With DFT (r2SCAN), we obtain for TiNi₂Au [#123] a density of states within about 0.2 eV of the Fermi level of 1.297 states/eV per atom, a mean Fermi velocity of 1.831 10⁵ m/s, a shear modulus (Hill average) of 64.04 GPa, a Young's modulus (Hill average) of 173.2 GPa, an elastic constant C11 of 289.3 GPa and an elastic constant C12 of 121.9 GPa.
With r2SCAN+rVV10, we obtain for CsTbO2 [P63/mmc] a formation energy of -2.98 eV/atom.
Calculations on orthorhombic Bi₂MoO₆(110) with a cubic ZrRh₃(100) overlayer with r2SCAN+rVV10 with HSE06 band edges (remark: this method failed a lab check: a barrier's change between two metals on one substrate) yield an electron barrier of 0.300 eV and a hole barrier of 2.75 eV.
With DFT (r2SCAN), we obtain for Co₈Fe₄AlSi₃ [#221] a volume of 11.1 Å³/atom.
With r2SCAN+DMFT at 600 K with a fixed double counting, we obtain for Mn₂AsTe [#187] (double counting: fixed, bands: r2scan, kelvin: 600) a magnetic ions' share of the states at the poorer edge of the gap by DMFT, taken as 0 if there is no gap or a wide band sets it of 0.00 % and a mean lasting moment of the Mn atoms by DMFT of 3.70 μB.
Calculations on CaAg₃F₆ [#65] with DFT (r2SCAN) (remark: elastically unstable) yield an elastic constant (C44) of 14.4 GPa, an elastic constant (C55) of -7.0 GPa and an elastic constant (C66) of 11.1 GPa.
With DFT (r2SCAN), we obtain for V₂Ni₉Cu [#123] a states at the Fermi level per eV per atom of its element (V 3d) of 0.35, a states at the Fermi level per eV per atom of its element (Ni 3d) of 0.51 and a states at the Fermi level per eV per atom of its element (Cu 3d) of 0.31.
With DFT (r2SCAN), we obtain for Cu₂Ga₂TeSe₃ [#5] a density of 5.67 g/cm³, an energy above competing phases of 14 meV/atom and a cohesive energy of 3.42 eV/atom.
Calculations on AgUBr5 [C2/c] with r2SCAN+rVV10 yield an energy above hull of 52 meV/atom, a cohesive energy of 3.59 eV/atom, a density of 5.49 g/cm³ and a formation energy with spin-orbit coupling of -1.220 eV/atom.
Calculations on Ce₂(CN₂)N₂ [#164] with DFT (r2SCAN) yield a density of 5.47 g/cm³, an energy above competing phases of -78 meV/atom and a cohesive energy of 6.20 eV/atom.
Calculations on Ni₆GeAs [#123] with DFT (r2SCAN) yield a formation energy of -0.18 eV/atom.
With DFT (r2SCAN), we obtain for Au₂GaAlO₄ [#58] a formation energy of -1.70 eV/atom.